First-principles data

Task: estimate the r2SCAN+rVV10 result for the (100) face of Pb₃GeS₄ (Pmn2₁).
Answer: surface energy 0.33 J/m²

Q: What does PET-MAD-S 1.6 (machine-learned potential) give for the (110) face of intermetallic Hf₂Pt₃Pd (P4mm) (9.7 Å thick layer)?
A: The surface energy is 1.55 J/m².

Q: What does DFT-r2SCAN give for the (121) surface of SrHfO3 (Pnma)?
A: The surface energy is 1.43 J/m².

Task: estimate the r2SCAN+rVV10 result for the (001) face of RuTe₇Se₃₂ (P1).
Answer: surface energy 0.23 J/m²

Task: estimate the r2SCAN+SOC result for the (10-10) surface of Mo2C (P-31m) (13.5 Å film) (remark: doubtful: it includes the strain energy of another functional's geometry).
Answer: surface energy 3.15 J/m²

Q: What does DFT-r2SCAN give for the (131) surface of ZrTa5C6 (C2/m)?
A: The surface energy is 1.73 J/m².

Q: What does DFT-r2SCAN give for the (0001) face of LiTaO₂ (lithium tantalum oxide) (P6₃/mmc) (remark: may be polar)?
A: The surface energy is 2.17 J/m².

Q: What does r2SCAN+rVV10 give for the (110) face of CdZnIn₄Sn₂As₈ (P-4)?
A: The surface energy is 0.75 J/m².

Q: What does DFT-r2SCAN give for the (101) face of MgNiGe (magnesium nickel germanide) (Pnma) (Mg₂Ge termination above Ni)?
A: The surface energy is 1.05 J/m².

Task: estimate the DFT-r2SCAN result for the (010) face of CaTa₂O₄ (calcium tantalum oxide) (Pmm2) (remark: may be polar).
Answer: surface energy 1.91 J/m²

Task: estimate the r2SCAN+D3(BJ)-ATM result for the (100) face of intermetallic CaCuAl (Pnma) (7.0 Å thick layer).
Answer: surface energy 1.25 J/m²

Q: What does r2SCAN+U give for the (011) face of Pb₂Mn₂CrO₉ (lead manganese chromium oxide) (P-1)?
A: The surface energy is 0.73 J/m².

Task: estimate the r2SCAN+rVV10 result for the (010) surface of RaAg2GeS4 (Ama2).
Answer: surface energy 0.70 J/m²

Q: What does r2SCAN+rVV10 give for the (10-14) face of SnPTe₃ (R-3) (remark: perhaps lowered by a distortion)?
A: The surface energy is 0.23 J/m².

Task: estimate the DFT-r2SCAN result for the (211) face of Al₂GeSe (I-42d).
Answer: surface energy 0.80 J/m²

Task: estimate the r2SCAN+rVV10 result for the (110) surface of Cs2CdSnTe4 (C2/c).
Answer: surface energy 0.28 J/m²

Q: What does DFT-r2SCAN give for the (11-20) surface of Mn2Co4GaSi (R-3m) (ending in Mn2Co4GaSi over Mn2Co4GaSi)?
A: The surface energy is 2.25 J/m².

Task: estimate the DFT-r2SCAN result for the (010) face of Ba₅Nb₂O₁₀ (barium niobium oxide) (Cmc2₁) (a half-occupied layer of Ba termination above a half-occupied layer of Ba and O).
Answer: surface energy 0.75 J/m²

Task: estimate the r2SCAN+U result for the (010) face of FeAlF₅ (iron aluminum fluoride) (Immm) (F termination above FeAlF₃).
Answer: surface energy 0.69 J/m²

Task: estimate the DFT-r2SCAN result for the (100) face of intermetallic MgIn (I4₁/a).
Answer: surface energy 0.49 J/m²

Task: estimate the DFT-r2SCAN result for the (11-1) face of CuGe₂P₃ (Cc).
Answer: surface energy 0.91 J/m²

Task: estimate the DFT-r2SCAN result for the (100) face of fcc Cu.
Answer: surface energy 1.76 J/m²
When it is measured, the surface energy is 1.7 J/m² (single crystal, (100) face, 300 K).

Q: What does DFT-r2SCAN give for the (11-23) face of palmierite-type Ba₃Nb₂O₈?
A: The surface energy is 0.66 J/m².

Q: What does rSCAN give for the (001) face of Ag₂TlAsS₄ (I222) (12.1 Å thick layer) (remark: doubtful: it includes the strain energy of another functional's geometry)?
A: The surface energy is 0.18 J/m².